## KCsBr₂ (space group No. 123)
PBEsol results
shear modulus (Hill average): 6.48 GPa
Young's modulus (Hill average): 16.77 GPa
highest zone-centre vibration of the computed cell: 102.3 cm⁻¹
energy of mixing from KBr and CsBr in the Fm-3m structure: 32.33 meV/atom
Poisson's ratio (Hill average): 0.295
longitudinal speed of sound in a polycrystal: 2.603 km/s